Computed values

Task: estimate the r2SCAN result for MgHf3N4 (Pm-3m).
Answer: Hf-5d N(E$_F$) per eV per Hf atom 0.28 and N-2p N(E$_F$) per eV per N atom 0.062

Task: estimate the r2SCAN with HSE06 band edges result for $\mathrm{Si_{S}}$ in HP2-silicon(IV) sulfide (4e Wyckoff site, (x, y, z) = (0.41, 0.14, 0.58)).
Answer: N$_{unpaired}$ (q = +2) 0.00, N$_{unpaired}$ (q = +1) 1, N$_{unpaired}$ (q = 0) 0.00 and N$_{unpaired}$ (q = -1) 1

Task: estimate the HSE06 result for Sn$_2$Rh$_4$VNb (Cmmm, No. 65) (remark: not the ground state).
Answer: net magnetization 0.27 μ_B/atom

Task: estimate the r2SCAN result for Hf4C2BiSb (P-6m2).
Answer: spectral width of the hyperbolic regime 0.00 eV and average interband ε₂ between 800 and 2500 nm 29